compound  space group  system  theory  result
LaSbZn  P3m1, trigonal  121Sb Mössbauer spectrum  r2SCAN+rVV10  Sb isomer shift δ (vs. InSb) 1.48 mm/s; antimony nuclear quadrupole coupling e²Qq 3.38 mm/s; main component Vzz of the EFG tensor at Sb -7.72 ×10²¹ V/m²; Sb-site field-gradient asymmetry parameter 0.00
Bi₂HfNi₄Sb₂Zr₂  I4̄2m, tetragonal  121Sb Mössbauer spectrum  r2SCAN meta-GGA  Sb isomer shift δ (vs. InSb) 2.26 mm/s; antimony nuclear quadrupole coupling e²Qq 3.40 mm/s; main component Vzz of the EFG tensor at Sb -7.76 ×10²¹ V/m²; Sb-site field-gradient asymmetry parameter 0.78
CoO₆PtSb  P3̄1c, trigonal  121Sb Mössbauer spectrum  r2SCAN meta-GGA  Sb isomer shift δ (vs. InSb) 6.67 mm/s; antimony nuclear quadrupole coupling e²Qq -3.32 mm/s; main component Vzz of the EFG tensor at Sb 7.57 ×10²¹ V/m²; Sb-site field-gradient asymmetry parameter 0.00
Bi₂Hf₃Pt₄Sb₂  I4̄2m, tetragonal  121Sb Mössbauer spectrum  r2SCAN meta-GGA  Sb isomer shift δ (vs. InSb) 1.77 mm/s; antimony nuclear quadrupole coupling e²Qq 4.23 mm/s; main component Vzz of the EFG tensor at Sb -9.66 ×10²¹ V/m²; Sb-site field-gradient asymmetry parameter 0.09
Cl₈ISb  P4₁, tetragonal  121Sb Mössbauer spectrum  r2SCAN+rVV10  Sb isomer shift δ (vs. InSb) 4.43 mm/s; antimony nuclear quadrupole coupling e²Qq 2.96 mm/s; main component Vzz of the EFG tensor at Sb -6.74 ×10²¹ V/m²; Sb-site field-gradient asymmetry parameter 0.42
LiSbSn₂Te₄  P2/m, monoclinic  121Sb Mössbauer spectrum  r2SCAN+rVV10  Sb isomer shift δ (vs. InSb) -5.76 mm/s; antimony nuclear quadrupole coupling e²Qq 1.05 mm/s; main component Vzz of the EFG tensor at Sb -2.40 ×10²¹ V/m²; Sb-site field-gradient asymmetry parameter 0.40
IMgSbSr  R3̄m, rhombohedral  121Sb Mössbauer spectrum  r2SCAN+rVV10  Sb isomer shift δ (vs. InSb) 1.64 mm/s; antimony nuclear quadrupole coupling e²Qq 0.27 mm/s; main component Vzz of the EFG tensor at Sb -0.61 ×10²¹ V/m²; Sb-site field-gradient asymmetry parameter 0.00
InLa₆Sb  P4/mmm, tetragonal  121Sb Mössbauer spectrum  r2SCAN meta-GGA  Sb isomer shift δ (vs. InSb) 1.47 mm/s; antimony nuclear quadrupole coupling e²Qq 0.67 mm/s; main component Vzz of the EFG tensor at Sb -1.53 ×10²¹ V/m²; Sb-site field-gradient asymmetry parameter 0.00
Ag₃Au₁₂Sb  P4/mmm, tetragonal  121Sb Mössbauer spectrum  r2SCAN meta-GGA  Sb isomer shift δ (vs. InSb) -3.39 mm/s; antimony nuclear quadrupole coupling e²Qq -3.60 mm/s; main component Vzz of the EFG tensor at Sb 8.20 ×10²¹ V/m²; Sb-site field-gradient asymmetry parameter 0.00
O₆PdSb₂  P3̄1m, trigonal  121Sb Mössbauer spectrum  r2SCAN meta-GGA  Sb isomer shift δ (vs. InSb) 7.73 mm/s; antimony nuclear quadrupole coupling e²Qq -2.83 mm/s; main component Vzz of the EFG tensor at Sb 6.44 ×10²¹ V/m²; Sb-site field-gradient asymmetry parameter 0.00
CrHf₅Sb₂  I4/mcm, tetragonal  121Sb Mössbauer spectrum  r2SCAN meta-GGA  Sb isomer shift δ (vs. InSb) 2.21 mm/s; antimony nuclear quadrupole coupling e²Qq -6.27 mm/s; main component Vzz of the EFG tensor at Sb 14.3 ×10²¹ V/m²; Sb-site field-gradient asymmetry parameter 0.79
BaSbO2Cl  Cmcm  121Sb Mössbauer spectrum  r2SCAN meta-GGA  Sb isomer shift δ (vs. InSb) -2.45 mm/s; antimony nuclear quadrupole coupling e²Qq 13.23 mm/s; main component Vzz of the EFG tensor at Sb -30.2 ×10²¹ V/m²; Sb-site field-gradient asymmetry parameter 0.27
SSbSc₂  R3m, rhombohedral  121Sb Mössbauer spectrum  r2SCAN meta-GGA  Sb isomer shift δ (vs. InSb) 1.13 mm/s; antimony nuclear quadrupole coupling e²Qq 1.74 mm/s; main component Vzz of the EFG tensor at Sb -3.97 ×10²¹ V/m²; Sb-site field-gradient asymmetry parameter 0.00
MgO₆SbSr₂  Fm3̄m, cubic  121Sb Mössbauer spectrum  r2SCAN meta-GGA  Sb isomer shift δ (vs. InSb) 8.93 mm/s; antimony nuclear quadrupole coupling e²Qq 0.00 mm/s
K₄Pu₃S₈Sb  R3̄m, rhombohedral  121Sb Mössbauer spectrum  r2SCAN+rVV10  Sb isomer shift δ (vs. InSb) -8.78 mm/s; antimony nuclear quadrupole coupling e²Qq 1.74 mm/s; main component Vzz of the EFG tensor at Sb -3.97 ×10²¹ V/m²; Sb-site field-gradient asymmetry parameter 0.00
SrSbF5  Pbcm  121Sb Mössbauer spectrum  r2SCAN meta-GGA  Sb isomer shift δ (vs. InSb) -6.27 mm/s; antimony nuclear quadrupole coupling e²Qq 13.94 mm/s; main component Vzz of the EFG tensor at Sb -31.8 ×10²¹ V/m²; Sb-site field-gradient asymmetry parameter 0.21
Ge₂Hf₅Sb₂  Cmce, orthorhombic  121Sb Mössbauer spectrum  r2SCAN meta-GGA  Sb isomer shift δ (vs. InSb) 1.91 mm/s; antimony nuclear quadrupole coupling e²Qq -2.99 mm/s; main component Vzz of the EFG tensor at Sb 6.81 ×10²¹ V/m²; Sb-site field-gradient asymmetry parameter 0.41
B₃Na₂O₈Sb  P2₁/c, monoclinic  121Sb Mössbauer spectrum  r2SCAN meta-GGA  Sb isomer shift δ (vs. InSb) 8.51 mm/s; antimony nuclear quadrupole coupling e²Qq 4.55 mm/s; main component Vzz of the EFG tensor at Sb -10.4 ×10²¹ V/m²; Sb-site field-gradient asymmetry parameter 0.31
Ag₇InSb₂Zn₂  Cmmm, orthorhombic  121Sb Mössbauer spectrum  r2SCAN meta-GGA  Sb isomer shift δ (vs. InSb) -1.00 mm/s; antimony nuclear quadrupole coupling e²Qq 1.28 mm/s; main component Vzz of the EFG tensor at Sb -2.92 ×10²¹ V/m²; Sb-site field-gradient asymmetry parameter 0.01
Ca₂Rh₃Sb  R3̄m, rhombohedral  121Sb Mössbauer spectrum  r2SCAN meta-GGA  Sb isomer shift δ (vs. InSb) 2.82 mm/s; antimony nuclear quadrupole coupling e²Qq 2.96 mm/s; main component Vzz of the EFG tensor at Sb -6.74 ×10²¹ V/m²; Sb-site field-gradient asymmetry parameter 0.00
Au3Sb2  R-3m  121Sb Mössbauer spectrum  r2SCAN meta-GGA  Sb isomer shift δ (vs. InSb) -2.11 mm/s; antimony nuclear quadrupole coupling e²Qq 0.88 mm/s; main component Vzz of the EFG tensor at Sb -2.00 ×10²¹ V/m²; Sb-site field-gradient asymmetry parameter 0.00
Cl₃F₂K₂Sb  P2₁2₁2₁, orthorhombic  121Sb Mössbauer spectrum  r2SCAN meta-GGA  Sb isomer shift δ (vs. InSb) -7.19 mm/s; antimony nuclear quadrupole coupling e²Qq 9.89 mm/s; main component Vzz of the EFG tensor at Sb -22.6 ×10²¹ V/m²; Sb-site field-gradient asymmetry parameter 0.17
BaCu2Sb2Se6  P-1  121Sb Mössbauer spectrum  r2SCAN+rVV10  Sb isomer shift δ (vs. InSb) -5.39 mm/s; antimony nuclear quadrupole coupling e²Qq 5.82 mm/s; main component Vzz of the EFG tensor at Sb -13.3 ×10²¹ V/m²; Sb-site field-gradient asymmetry parameter 0.87
Ag₂Br₈NaSb  P2/m, monoclinic  121Sb Mössbauer spectrum  r2SCAN+rVV10  Sb isomer shift δ (vs. InSb) -3.91 mm/s; antimony nuclear quadrupole coupling e²Qq -3.13 mm/s; main component Vzz of the EFG tensor at Sb 7.15 ×10²¹ V/m²; Sb-site field-gradient asymmetry parameter 0.37